Tl2MoBr6 [I4/m, tetragonal] by r²SCAN+U+rVV10 -> magnetic moment 0.00 μB per atom
lithium borocarbide [P-6m2, hexagonal] by DFT-LDA -> lowest optical phonon at the zone centre (negative if imaginary) 351.7 cm⁻¹
SiO2(001) [P4_12_12]/chalcopyrite MgGeP2(100) interface by r²SCAN+rVV10 with HSE06 band edges -> valence offset (film less substrate) -3.14 eV, conduction offset (film less substrate) 2.33 eV
elpasolite Rb2NaCrF6 by r²SCAN+U -> energy above competing phases -57 meV/atom
Cu2HfSn [P6_3/mmc, hexagonal] by r2SCAN meta-GGA -> field gradient Vzz (Cu) -2.02 ×10²¹ V/m², field gradient's asymmetry (Cu) 0.00, quadrupole coupling size (Cu) 10.7 MHz, highest NQR line (Cu) 5.37 MHz, field gradient Vzz (Hf) 0.61 ×10²¹ V/m², field gradient's asymmetry (Hf) 0.00
AgAsS [Pnma, orthorhombic], point defect As_i by the study of a defect in HSE06 (with r²SCAN's lattice and size correction) -> defect's acceptor level by HSE06, above the valence-band top 0.41 eV, defect's deepest level by HSE06, from the nearer band edge 0.18 eV
MnCo5 [P4/mmm, tetragonal] by r2SCAN meta-GGA -> shear modulus 105 GPa, Young's modulus 265 GPa, Poisson ratio 0.26, density 8.52 g/cm³, hydrostatic bulk modulus 185 GPa, universal anisotropy index 1.0
Bi substituting for Si at the Y3Si5(0001)/Si(111) interface, 1.3 × 10¹⁴ atoms per square centimeter by r2SCAN meta-GGA (remark: a lone dopant may differ; an idealized interface; this method failed its lab check) -> energy relative to the main interface site (in place of Si, in the interior of Si) 0.71 eV, energy relative to the main interface site (in place of Si, in the sixth atomic layer of Si) 0.69 eV, energy relative to the main interface site (in place of Si, in the third atomic layer of Si) 0.71 eV, energy relative to the main interface site (in place of Si, in the second atomic layer of Si) 0.46 eV, energy relative to the main interface site (as an interstitial, in the interface) 0.22 eV, energy relative to the main interface site (in place of Si, in the first atomic layer of Si) 0.00 eV
La3Au3Sb4 [I-43d, cubic] by r²SCAN+rVV10 -> elastic constant (C11) 136 GPa, elastic constant (C12) 54.9 GPa, elastic constant (C44) 44.1 GPa
C11H11N5O7 [P-1] by r²SCAN + spin-orbit coupling -> r2SCAN gap with the coupling 1.91 eV
reidite (zirconium silicate) [I4_1/a, tetragonal], point defect Cl_O by r²SCAN with HSE06 band edges (remark: further charges may be stable) -> emission width at 300 K (hole capture at charge 0) 0.61 eV
C13H10BrNO [P-1] by r²SCAN+rVV10 -> computed least direct gap slope with log volume 1.25 eV, hydrostatic bulk modulus 12.3 GPa
CeYAsO2 [I4mm] by r2SCAN meta-GGA -> electron mass (in the ab plane) 10 m_e, electron mass (along c) 15 m_e
LaAg4Zn8 [C2/m, monoclinic], neutral point defect C_i, vs. pure elements, 26 atoms/cell by PET-MAD-S 1.6 (machine-learned potential) -> formation energy 1.60 eV
Fr3RbCu4 [Pmmm, orthorhombic] by r2SCAN meta-GGA -> formation energy 0.59 eV per atom
HgCd3Cl8 [R-3m], Y on Cd's site, in equilibrium with the phases into which the crystal would decompose by r²SCAN+rVV10 with HSE06 band edges -> formation energy with Fermi level at valence band top (charge +1) -1.57 eV, formation energy with Fermi level at valence band top (charge -1) 4.56 eV
K5In3F14 [P4/mnc, tetragonal] by r2SCAN meta-GGA -> electron density of states mass 0.65 m_e, effective density of conduction states at 300 K 1.3e+19 per cm³, distance to the next conduction band 0.55 eV, hole mass 13 m_e, hole density of states mass 15 m_e, effective density of valence states at 300 K 1.5e+21 per cm³
Sr3MgRh3 [Cmcm, orthorhombic] by r2SCAN meta-GGA -> absorption of a small sphere in water (400 to 700 nm) 19 μm²/μm³, absorption of a small sphere in water (700 to 1350 nm) 5.8 μm²/μm³
Mg9In4 [I4/m, tetragonal] by r2SCAN meta-GGA -> states at the Fermi level per eV per atom of its element (In 5s) 0.093, states at the Fermi level per eV per atom of its element (In 5p) 0.47
strontium gallium tantalate [I4/m, tetragonal], point defect Li_Sr by r²SCAN with HSE06 band edges -> emission width at 300 K (electron capture at charge 0) 0.66 eV
MgZrIrIn [F-43m, cubic], point defect C_In by r²SCAN with HSE06 band edges -> unpaired electrons (charge 0) 1, unpaired electrons (charge -1) 0.00
Fr4Ca3Br10 [I4/mmm, tetragonal] by r²SCAN+rVV10 -> electrons per atom (filled shells, Br 4p) 5.8, band centre from the valence band top (filled shells, Br 4p) -0.96 eV
Cs2Ag2PaTe4 [C222, orthorhombic] by HSE06 hybrid DFT -> computed band gap 2.41 eV
V2Ni3Ge [P6_3/mmc, hexagonal] by r2SCAN meta-GGA -> magnetic moment 0.67 μB per atom